Calculations on Co$_{3}$FePt (space group P2$_{1}$/m) (at a pressure of 12 GPa) with EAM (force field) yield a cell volume per atom of 11.0 Å³ per atom.

With PBEsol, we obtain for ZrZnGe2 (space group P4/nmm) a cell volume per atom of 16.7 Å³ per atom.

Calculations on AgBaLuTe$_{3}$ (space group Cmcm) with r2SCAN+rVV10 yield a cell volume per atom of 31.3 Å³ per atom.

With MACE-MPA-0 (machine-learned potential), we obtain for Mg$_{2}$O$_{5}$Zn$_{3}$ (space group Imm2) (-1.5% biaxial strain parallel to (001)) a cell volume per atom of 12.2 Å³ per atom.